First-principles data

formula  space group  functional  theoretical band-gap energy [eV]
Pb3Sn2CdTe6  C2/m  r2SCAN  0.22
trigonal LiTl3Mn2Cl8  P-3m1  HSE06  4.84